Simulation summary

Ag2HgGeTeSe3 (P1)
functional: HSE06
theoretical least direct gap: 1.07 eV